Calculated properties

We ran r²SCAN on Au-197 Mossbauer data on C1b MnAuSn and found that its Au quadrupole splitting is 0.00 mm/s.